formula & space group & method & remark & result \\
\hline
Ag$_2$SrTa$_2$Te$_7$ & I4/mmm, No. 139 & GGA-PBEsol & - & cell volume 704.0 Å³; number of formula units Z 2; volume per atom 29.33 Å³ \\
ZrTi$_3$S$_8$ & Cmmm, No. 65 & GFN1-xTB (tight binding) & doubtful: it relaxed to a cell whose proportions differ from the given one's by over 8% & unit cell volume 460.8 Å³; number of formula units Z 2 \\
Mg4CdS5 & I4/m & r²SCAN & - & unit cell volume 364.4 Å³; number of formula units Z 2 \\
Cd$_6$Se$_5$Te & Cm, No. 8 & GGA-PBEsol & - & volume of the conventional unit cell 700.5 Å³; number of atoms in the cell 24; volume per atom 29.19 Å³ \\
BeMg$_3$Te$_4$ & Cm, No. 8 & r²SCAN & - & volume of the unit cell 492.2 Å³; number of formula units Z 2 \\
ordered GaTe$_{0.5}$Se$_{0.5}$ & Pnma, No. 62 & HSE06+D3 & - & unit-cell volume 451.1 Å³; number of atoms in the cell 16 \\
Ba$_2$SrSn$_3$O$_9$ & Cmmm, No. 65 & SevenNet-l3i5 (machine-learned potential) & - & volume of the unit cell 432.6 Å³; number of atoms in the cell 30 \\
chalcopyrite AIS & - & r²SCAN & - & cell volume V 393.4 Å³; number of formula units Z 4; volume per atom 24.59 Å³ \\
AgScO$_2$ & R$\bar{3}$m, No. 166 & HSE06 & - & unit cell volume (hexagonal axes, 12 atoms) 215.2 Å³ \\
TaTiPN & I$\bar{4}$m2, No. 119 & SevenNet-0 (machine-learned potential) & - & conventional cell volume (Z = 4) 208.0 Å³ \\
Mg$_{24}$Zn$_4$Ni$_3$SnO$_{32}$ & I4/mmm, No. 139 & r2SCANh & - & volume of the conventional unit cell 1219 Å³; number of formula units Z 2; volume per atom 9.520 Å³ \\
LiCl (lithium chloride) & F$\bar{4}$3m, No. 216 & r²SCAN & - & volume of the conventional unit cell (Z = 4) 163.5 Å³; volume per atom 20.44 Å³ \\
SrPt$_3$Ag$_2$ & P6/mmm, No. 191 & OFR2 & - & unit cell volume (Z = 1) 115.0 Å³ \\
ScNi$_4$Sn & F$\bar{4}$3m, No. 216 & r²SCAN & - & volume of the unit cell 319.7 Å³; number of atoms in the cell 24 \\
MgPdTe & Pnma & r²SCAN & - & cell volume V (12 atoms) 256.3 Å³; volume per atom 21.36 Å³ \\
Y$_3$Cr$_{13}$B$_2$ & P6/mmm, No. 191 & GGA-PBE & - & conventional cell volume 250.2 Å³; number of formula units Z 1 \\
MnCrAsO$_6$ & P4$_2$nm, No. 102 & PBE+U & - & volume of the conventional unit cell (18 atoms) 176.0 Å³ \\
CrInF$_5$ & Immm, No. 71 & GGA-PBEsol & doubtful & unit cell volume 210.8 Å³; number of formula units Z 2 \\
NaAlGe & P4/nmm, No. 129 & revPBE & - & volume of the conventional unit cell 134.2 Å³; number of atoms in the cell 6 \\
Al$_4$As$_3$N & Pm$\bar{3}$m, No. 221 & GFN1-xTB (tight binding) & - & cell volume 121.6 Å³; number of formula units Z 1 \\
Nb$_3$VN$_4$ & P$\bar{6}$m2, No. 187 & MACE-MPA-0 (machine-learned potential) & - & volume of the unit cell (8 atoms) 83.42 Å³ \\
Na$_2$InAcI$_6$ & R3, No. 146 & r2SCAN+rVV10 & - & volume of the conventional unit cell (hexagonal axes, Z = 3) 1277 Å³; volume per atom 42.57 Å³ \\
LiFe2OF5 & Pc & r2SCAN+U & - & unit cell volume 196.6 Å³; number of atoms in the cell 18 \\
NaYBi & I4/mmm, No. 139 & GGA-PBE & - & unit cell volume (Z = 4) 354.5 Å³ \\